First-principles data

Calculations on GeRu3SiZn (I4/mmm, tetragonal) with r²SCAN yield a volume of the unit cell (24 atoms) of 314.8 Å³. Calculations on MoO6YZn2 (P42/n, tetragonal) with r²SCAN yield a unit cell volume (Z = 4) of 443.2 Å³. Calculations on CoFeS2 (I-42d, tetragonal) with r²SCAN yield a volume of the unit cell (16 atoms) of 292.2 Å³. With optPBE-vdW, we obtain for Br6InMgRb (P312, trigonal) a volume of the conventional unit cell of 319.9 Å³, a number of atoms in the cell of 9 and a volume per atom of 35.54 Å³. Calculations on CdMgO4Zn2 (Pm, monoclinic) with PBEsol yield a cell volume of 107.7 Å³ and a number of formula units Z of 1. With r²SCAN, we obtain for Na2O6TeZn2 (C2221, orthorhombic) a unit cell volume of 534.2 Å³ and a number of atoms in the cell of 44. Calculations on BrCsF2 (I4/mcm, tetragonal) with r2SCAN+rVV10 yield a cell volume (16 atoms) of 381.0 Å³. Calculations on AlO4Ta (P21, monoclinic) with r²SCAN yield a cell volume (12 atoms) of 117.9 Å³ and a volume per atom of 9.826 Å³. With BEEF-vdW, we obtain for As4Hf3Ir4Zr (P-43m, cubic) a cell volume V (12 atoms) of 232.9 Å³. With PBE, we obtain for NaNbS2 (P63/mmc, hexagonal) a unit-cell volume (Z = 2) of 145.4 Å³. Calculations on Be4CdTe5 (I-4m2, tetragonal) with r2SCAN+rVV10 yield a volume of the unit cell of 491.4 Å³ and a number of formula units Z of 2. With PBEsol, we obtain for Sc2HfPt2 (P-3m1) a unit-cell volume (Z = 1) of 100.1 Å³ and a volume per atom of 20.02 Å³. Calculations on F6LiRbTi (P312, trigonal) with HSE06 yield a cell volume V of 145.8 Å³, a number of atoms in the cell of 9 and a volume per atom of 16.20 Å³. With LDA, we obtain for RuMo (P-6m2) a cell volume (2 atoms) of 27.96 Å³ and a volume per atom of 13.98 Å³. Calculations on rutile NbO2 (P42/mnm) with r2SCAN+SOC yield a conventional cell volume (Z = 2) of 70.62 Å³. Calculations on S4SbSc4 (I4/m, tetragonal) with HSE06 yield a unit-cell volume (Z = 2) of 380.0 Å³. With r2SCAN+rVV10, we obtain for Cl3FeI3La (R3, rhombohedral) a unit cell volume (hexagonal axes) of 807.4 Å³ and a number of formula units Z of 3. With PBEsol, we obtain for FeO3V (R3, rhombohedral) a conventional cell volume (hexagonal axes) of 284.6 Å³, a number of atoms in the cell of 30 and a volume per atom of 9.487 Å³. Calculations on Cl12HfSe2 (Fdd2, orthorhombic) with r2SCAN+rVV10 yield a unit cell volume of 3148 Å³, a number of atoms in the cell of 120 and a volume per atom of 26.23 Å³. With r2SCANh, we obtain for CaMg7O12Zn4 (P3m1, trigonal) a unit cell volume (24 atoms) of 233.8 Å³. Calculations on CsLiO4Tl2 (P2/m, monoclinic) with r²SCAN yield a volume of the unit cell (16 atoms) of 249.3 Å³. Calculations on Al5Mo3 (Fmm2, orthorhombic) with HSEsol yield a unit cell volume of 481.2 Å³, a number of atoms in the cell of 32 and a volume per atom of 15.04 Å³. Calculations on Mo2NbSe8V (P2/m, monoclinic) with PET-OMAD-S (machine-learned potential) yield a cell volume V of 227.3 Å³, a number of formula units Z of 1 and a volume per atom of 18.94 Å³. Calculations on Ag2Cu6Ge (Imm2, orthorhombic) with r²SCAN yield a cell volume of 239.4 Å³ and a number of formula units Z of 2.